DFT results

Task: estimate the r2SCAN result for tetragonal VTaO5 in P4/n, No. 85.
Answer: elastic stiffness constant C11 156 GPa, elastic stiffness constant C12 -37.7 GPa, elastic stiffness constant C13 24.6 GPa, elastic stiffness constant C33 149 GPa, elastic stiffness constant C44 47.2 GPa and elastic stiffness constant C66 49.9 GPa